DFT results

Task: estimate the DFT-r2SCAN result for Mg$_{12}$Ba$_2$Ge$_7$ (P-3).
Answer: ab-plane hole mass 1.3 m0 and effective mass of holes in the c direction 0.20 m0

Task: estimate the DFT-r2SCAN result for InRh$_6$La$_{12}$ (Im-3).
Answer: per-atom electron population of the occupied In(5s) states 1.3, E$_F$-referenced center of mass of the occupied In 5s partial DOS -5.16 eV, per-atom electron population of the occupied In(5p) states 2.3 and E$_F$-referenced center of mass of the occupied In 5p partial DOS -1.07 eV